Simulation summary

AcOCl (P4/nmm) was studied in HSE06, where its theoretical band gap Eg equals 5.79 eV.
Co3AsO8 (C2/m) was studied in r2SCAN+U, where its ΔHf equals -1.04 eV/atom.